Calculated properties

LiNiPdF6 (P42nm) by r2SCAN meta-GGA -> net magnetic moment 1.00 μB per formula unit
tetragonal Fe₂RuSr₃O₉ (P4/mmm, tetragonal) by DFT (PBEsol) (remark: other calculations of this phase find no net moment) -> magnetic moment 7.44 μB per formula unit
TiPtSi (Pnma) by r2SCAN meta-GGA -> magnetic moment per formula unit 0.00 μB
orthorhombic Ag₂Bi₄O₉C (Fmm2, orthorhombic) by optB86b-vdW -> magnetic moment 0.00 μB per formula unit
orthorhombic Cs₃IO₅ (Cmcm, orthorhombic) by HSE06 hybrid DFT -> net moment 0.00 μB/formula unit
trigonal Mo₃Se₄Cl₄ (P3m1, trigonal) by r2SCAN+rVV10 -> total magnetic moment 0.00 μB/formula unit
orthorhombic FeKSb₂ (Pmma, orthorhombic) by r2SCAN+rVV10 -> magnetic moment 0.00 μB/formula unit
Heusler InTiNi₂ by r2SCAN+rVV10 -> total magnetic moment per formula unit 0.00 μB